{"compound": "Ca1 O2 P2 Sc2 Sr1", "space_group": "Pm", "method": "SG4", "remark": "doubtful", "conduction-band effective mass [m0]": 0.95}
{"compound": "Al1 B4 N5", "space_group": "I4̄m2", "system": "(100) biaxial strain, ε = -1.5%", "method": "PBEsol", "conduction-band effective mass [m0]": 0.51}
{"compound": "K7O2ICl2", "space_group": "I4/mmm", "method": "r2SCAN+rVV10", "conduction-band effective mass [m0]": 0.55}
{"compound": "B1 H2 Mn1 O6 P1", "space_group": "P3₂21", "method": "r2SCAN+U", "conduction-band effective mass [m0]": 0.56}
{"compound": "C4H6CuO5", "space_group": "Pmn21", "method": "r2SCAN+rVV10", "conduction-band effective mass [m0]": 7.70}
{"compound": "Ge3 Se1 Te2", "space_group": "P3m1", "method": "TASK", "conduction-band effective mass [m0]": 0.17}
{"compound": "C2F6Hg2O6S2", "space_group": "P-1", "system": "at 3 GPa", "method": "LDA", "remark": "doubtful", "conduction-band effective mass [m0]": 3.79}
{"compound": "Ca3SnBr8", "space_group": "R-3m", "method": "r2SCAN+rVV10", "conduction-band effective mass [m0]": 0.51}
{"compound": "KGdMnSe3", "space_group": "Cmcm", "method": "r2SCAN+rVV10", "conduction-band effective mass [m0]": 4.10}
{"compound": "K2SeBr6", "space_group": "P4/mnc", "method": "r2SCAN+rVV10", "conduction-band effective mass [m0]": 0.53}
{"compound": "Cl2 Dy1 Gd1 S2", "space_group": "Pmm2", "method": "r2SCAN+rVV10", "conduction-band effective mass [m0]": 7.80}
{"compound": "C₁₈H₈S₄", "space_group": "P2₁/c", "method": "LDA", "conduction-band effective mass [m0]": 2.58}
{"compound": "Br3 Fr1 Rb2", "space_group": "P3̄m1", "method": "r2SCAN+rVV10", "conduction-band effective mass [m0]": 0.38}
{"compound": "Al1 Lu1 Nb2 O8", "space_group": "Cm", "method": "TASK", "conduction-band effective mass [m0]": 1.28}
{"compound": "I2 Nb1 S1", "space_group": "C2", "method": "r2SCAN+D3(BJ)", "remark": "doubtful", "conduction-band effective mass [m0]": 0.57}
{"compound": "C₁₇H₂₁BrO", "space_group": "P2₁", "method": "r2SCAN+rVV10", "conduction-band effective mass [m0]": 3.20}
{"compound": "Ac1 Ba1 Ce1 N3", "space_group": "P2₁/m", "method": "r²SCAN", "conduction-band effective mass [m0]": 5.40}
{"compound": "C₂₄H₅₆BiI₉N₄", "space_group": "P1̄", "system": "uniaxial ε_[010] = +3%, ε_⊥ = 0", "method": "r2SCAN+SOC", "conduction-band effective mass [m0]": 3.71}
{"compound": "C₁₅H₉BrMnN₃O₃", "space_group": "P1̄", "method": "r2SCAN+rVV10", "conduction-band effective mass [m0]": 7.30}
{"compound": "Cl6 Cs2 Si1", "space_group": "Fm3̄m", "method": "PBEsol", "conduction-band effective mass [m0]": 0.64}
{"compound": "Bi1 F1 Te1", "space_group": "P6₃mc", "method": "rev-vdW-DF2", "conduction-band effective mass [m0]": 0.27}
{"compound": "N3 Tb1 W1", "space_group": "P2₁/m", "method": "r²SCAN", "conduction-band effective mass [m0]": 0.98}
{"compound": "Ac1 O6 U1 Zr1", "space_group": "P3̄1c", "method": "r2SCAN+U", "conduction-band effective mass [m0]": 7.20}
{"compound": "S19 Sm10", "space_group": "P4₂/n", "method": "r²SCAN", "conduction-band effective mass [m0]": 0.40}
{"compound": "Al1 Ga1 Sb2", "space_group": "Pmc2₁", "method": "r²SCAN", "remark": "doubtful", "conduction-band effective mass [m0]": 0.24}
{"compound": "Ag1 Fe2 N3 Sr2", "space_group": "C2/c", "method": "r²SCAN", "conduction-band effective mass [m0]": 0.91}
{"compound": "Na2Sc2NpSe6", "space_group": "C2/m", "method": "r2SCAN+rVV10", "conduction-band effective mass [m0]": 3.70}
{"compound": "AlInTa2O8", "space_group": "Cm", "method": "r²SCAN", "remark": "doubtful", "conduction-band effective mass [m0]": 1.90}
{"compound": "NaAgF2", "space_group": "P63/mmc", "method": "optB88-vdW", "conduction-band effective mass [m0]": 0.55}
{"compound": "FeTeS", "space_group": "Pmn21", "method": "r²SCAN", "conduction-band effective mass [m0]": 1.20}
{"compound": "BaPbZn2O2S2", "space_group": "P3m1", "method": "vdW-DF-cx", "conduction-band effective mass [m0]": 0.27}
{"compound": "Mg1 P2", "space_group": "Pna2₁", "method": "r²SCAN", "conduction-band effective mass [m0]": 0.50}